InMoOF₂ (P4/mmm, No. 123) / r²SCAN+U / energy above hull 251 meV/atom / density 5.90 g/cm³
Ruddlesden–Popper NaSmTiO₄ (P4/nmm, No. 129) / r²SCAN / highest polar longitudinal frequency 908 cm-1
K₃Au₃Sb₂ (R3̄m, No. 166) / r²SCAN+rVV10 / bulk over shear modulus 2.14 / longitudinal sound speed 2.48 km/s / transverse sound speed 1.33 km/s / mean sound speed 1.48 km/s / Debye temperature 143 K / minimum lattice thermal conductivity 0.30 W/(m K)
Nb₄N₅ (I4̄m2, No. 119) / r²SCAN / bulk modulus 327 GPa